Simulation summary

Compound  Symmetry  Functional  Result
MnTi2S6  P-3m1  r2SCAN+rVV10  formation energy per atom -1.28 eV atom⁻¹
RbSn2F5  I4/mmm  r2SCAN+rVV10  mean atomic volume 17.1 Å³ per atom